Calculated properties

PET-OMat-S (machine-learned potential) gives InGa6P5As2 in R3m (uniaxial strain ∥ [11-20]: -2.25%, transverse dimensions constant) (remark: without LO-TO splitting) a highest optical phonon frequency at Γ of 369 1/cm.